Simulation summary

## Zr₂TiCu (P4/mmm), +3% biaxial (100) strain at constant perpendicular cell length
PBEsol results
lowest optical phonon at the zone centre (negative if imaginary): 104.4 cm⁻¹